At the PET-OMat-S (machine-learned potential) level, CsSnI2Br in Pmmm shows a unit cell volume (Z = 1) of 229.2 Å³.
At the SevenNet-l3i5 (machine-learned potential) level, CoPd3Ni2Si3 in I-4m2, no. 119 shows a unit cell volume of 258.8 Å³, a number of atoms in the cell of 18 and a volume per atom of 14.38 Å³.
According to hybrid DFT (HSE06), ScSnTe in P4/nmm, no. 129 has a unit cell volume of 150.5 Å³ and a number of formula units Z of 2.
At the r2SCAN+D3 level, CsDyZnTe3 in Cmcm, no. 63 shows a unit cell volume of 853.4 Å³, a number of atoms in the cell of 24 and a volume per atom of 35.56 Å³.
According to vdW-DF-cx, SnTe2 in R-3m, no. 166 has a unit cell volume (hexagonal axes, 9 atoms) of 285.2 Å³ and a volume per atom of 31.69 Å³.
According to DFT-PBEsol, RaAs2O6 in P-31m, no. 162 has a unit cell volume (9 atoms) of 126.8 Å³ and a volume per atom of 14.08 Å³.
At the DFT-PBEsol level, MgLa2SnO6 in R-3 shows a unit cell volume (hexagonal axes, Z = 3) of 382.9 Å³.
At the PET-OMat-S (machine-learned potential) level, TaRhCo2 in P4/mmm, no. 123 shows a unit cell volume of 51.97 Å³ and a number of atoms in the cell of 4.
According to r2SCAN+rVV10, Er5CuS4 in C2/m, no. 12 has a unit cell volume (Z = 2) of 408.4 Å³.
At the hybrid DFT (HSE06) level, Mg2Pt9Au in P4/mmm, no. 123 shows a unit cell volume of 183.1 Å³ and a number of formula units Z of 1.
At the PET-OMat-S+D3(BJ) (machine-learned potential) level, InGa3Al6As6Sb4 in C2 shows a unit cell volume of 1034 Å³, a number of atoms in the cell of 40 and a volume per atom of 25.85 Å³.
At the r2SCAN-L level, Sr4Te3 in R-3m shows a unit cell volume (hexagonal axes, Z = 3) of 860.5 Å³.
According to r2SCAN+rVV10, HgCd3In8Se16 in P-4m2, no. 115 has a unit cell volume (28 atoms) of 738.9 Å³ and a volume per atom of 26.39 Å³.
At the DFT-PBE level, CuPt-ordered InGaSb2 shows a unit cell volume (hexagonal axes, 12 atoms) of 399.1 Å³.
According to hybrid DFT (HSE06), CuSi2O5 in Pnma, no. 62 has a unit cell volume of 567.0 Å³ and a number of atoms in the cell of 32.
According to DFT (r2SCAN), Cu4TeS3 in Pmn2_1, no. 31 has a unit cell volume of 301.8 Å³ and a number of formula units Z of 2.